## Pd2Cu2P in Ccc2
r2SCAN meta-GGA results
cell volume V: 271.4 Å³
number of atoms in the cell: 20

## DyTlPo2 in R-3m
r²SCAN+rVV10 results
cell volume V (hexagonal axes, Z = 3): 431.2 Å³

## LaGdO2S in P3m1
DFT (PBE) results
cell volume V (Z = 1): 93.10 Å³
volume per atom: 18.62 Å³

## olivine-type Ca2SiS4
HSE06 hybrid DFT results
cell volume V (28 atoms): 697.5 Å³

## orthorhombic NaVO4H2 in P212121
r2SCAN meta-GGA results
cell volume V: 350.7 Å³
number of formula units Z: 4

## rock-salt SnTe in Fm-3m
PET-OMat-S (machine-learned potential) results
cell volume V (Z = 4): 262.7 Å³
volume per atom: 32.84 Å³

## Ba2SrIn in P4/mmm
PET-OMat-S (machine-learned potential) results
cell volume V (4 atoms): 198.9 Å³
volume per atom: 49.73 Å³

## tetragonal Co2YSi2 in I4/mmm
DFT-LDA results
cell volume V (Z = 2): 138.3 Å³

## tetragonal AlCd2CuTe4 in I-42m
r²SCAN+rVV10 results
cell volume V (16 atoms): 489.6 Å³
volume per atom: 30.60 Å³

## orthorhombic CuSc2LiRb4P4 in I222
r²SCAN+rVV10 results
cell volume V (Z = 2): 619.4 Å³

## triclinic TaLa2NaS4O2 in P1
vdW-DF2 results
cell volume V (10 atoms): 227.6 Å³
volume per atom: 22.76 Å³

## rhombohedral Al3ScO6 in R3
DFT (PBEsol) results
cell volume V (hexagonal axes): 277.3 Å³
number of atoms in the cell: 30

## tetragonal Ga2In2Ba in I4/mmm
HSEsol+SOC results
cell volume V (Z = 2): 249.8 Å³

## orthorhombic NiCuMo2 in Pmm2
HSE06 hybrid DFT results
cell volume V: 52.58 Å³
number of atoms in the cell: 4

## rhombohedral BP in R-3m
r2SCAN meta-GGA results
cell volume V (hexagonal axes): 140.1 Å³
number of formula units Z: 6

## monoclinic W5Ti3 in C2
SevenNet-l3i5 (machine-learned potential) results
cell volume V (Z = 2): 256.4 Å³

## monoclinic Sn2Ni2Pd4Ge in Pm
MACE-MPA-0 (machine-learned potential) results
cell volume V: 143.5 Å³
number of formula units Z: 1

## triclinic NbLi5O5 in P-1
r2SCAN meta-GGA results
cell volume V: 215.2 Å³
number of atoms in the cell: 22

## orthorhombic perovskite HgKF3
r2SCAN meta-GGA results
cell volume V: 344.0 Å³
number of formula units Z: 4

## Ca3TaO4 in P2/c
DFT (PBEsol) results
cell volume V: 196.5 Å³
number of atoms in the cell: 16

## orthorhombic AlTi4N2O in Amm2
MACE-MPA-0 (machine-learned potential) results
cell volume V (16 atoms): 181.1 Å³

## rhombohedral VCl3 in R-3
optB86b-vdW results
cell volume V (hexagonal axes): 526.3 Å³
number of formula units Z: 6
volume per atom: 21.93 Å³

## monoclinic BiTl2Ag3O6 in C2/m
HSE06 hybrid DFT results
cell volume V (Z = 2): 405.9 Å³

## cubic TaRbF3 in Pm-3m
DFT (PBEsol) results
remark: doubtful: the cells may be in different spin or electronic states, so their differences needn't come from the stated change
cell volume V: 78.61 Å³
number of atoms in the cell: 5
volume per atom: 15.72 Å³

## NaCl-type CuCl
GFN1-xTB (tight binding) results
cell volume V: 133.9 Å³
number of formula units Z: 4
volume per atom: 16.74 Å³

## ZnSnPSb in Pmm2
r2SCAN meta-GGA results
cell volume V (4 atoms): 107.2 Å³
volume per atom: 26.81 Å³

## tetragonal RuBaSi in P4/nmm
DFT (PBE) results
cell volume V (6 atoms): 175.7 Å³

## orthorhombic ordered InAs0.5Sb0.5 in Pmm2
DFT-LDA results
cell volume V: 363.9 Å³
number of atoms in the cell: 12

## tetragonal MoHf4N4 in I4/m
HSE06 hybrid DFT results
cell volume V (Z = 2): 220.7 Å³

## Ag2Al2TeSe3 in C2
DFT-LDA results
cell volume V (16 atoms): 396.2 Å³

## Na4BaP2 in R-3m
PET-MAD-S 1.6 (machine-learned potential) results
cell volume V (hexagonal axes, 21 atoms): 530.2 Å³

## cubic IrMnTiSi in F-43m
r2SCAN meta-GGA results
cell volume V: 203.4 Å³
number of formula units Z: 4